Compound	Space group	Functional	Result
KLaHf2O6	Amm2	AM05	conventional cell volume (20 atoms) 275.5 Å³
Ni3MnLa2As4	P-4m2, #115	r2SCAN	conventional cell volume (10 atoms) 176.9 Å³; volume per atom 17.69 Å³
FeCo3	Pm-3m	WC	conventional cell volume 42.98 Å³; number of formula units Z 1; volume per atom 10.74 Å³
Na2H2S3O10F2	P21212, #18	r2SCAN+rVV10	conventional cell volume 481.5 Å³; number of formula units Z 2